Simulation summary

When Y6Ir5 in C2/m is calculated with HSE06, intrinsic part, bands filled at 300 K, the spin Hall conductivity in HSE06 is 344 ħ/e S/cm and the spin Hall conductivity in HSE06 with the spin along its own flow is 132 ħ/e S/cm.